DFT results

| crystal | space group | theory | remark | result |
|---|---|---|---|---|
| CuHoSi | No. 194 | r²SCAN | 4f moments left out | total spin moment per formula unit 0.00 μB |
| NiB2O4 | C2/c | r2SCAN+U | - | net magnetic moment 0.00 μB per formula unit |
| Rh2HfLu | No. 225 | r²SCAN | - | total magnetic moment 0.00 μB per formula unit |
| AlCoFe | No. 156 | r²SCAN | - | magnetic moment per formula unit 3.31 μB |
| TaY2Ca2Rb5O10 | No. 12 | r²SCAN | - | total magnetic moment 0.00 μB per formula unit |
| Sc2NaI6 | No. 163 | r2SCAN+rVV10 | - | total magnetic moment 0.00 μB per formula unit |
| HgBa2TeO6 | No. 148 | r2SCAN+rVV10 | - | net magnetic moment 0.00 μB per formula unit |
| Sr2YFeO6 | P21/c | r2SCAN+U | - | magnetic moment per formula unit 0.00 μB |